{"compound": "rhombohedral BaSrPI", "space_group": "R3̄m", "method": "DFT-r2SCAN", "total spin moment [μB per formula unit]": 0.00}
{"compound": "EuMg", "space_group": "Pm-3m", "method": "DFT-r2SCAN", "total magnetic moment per formula unit [μB]": 0.00}
{"compound": "trigonal SrCaN", "space_group": "P3m1", "method": "optB86b-vdW", "net magnetic moment [μB per formula unit]": 0.00}
{"compound": "DyCu3B2", "space_group": "P6/mmm", "method": "PBEsol+U", "remark": "another spin order may be lower", "magnetic moment per formula unit [μB]": 5.38}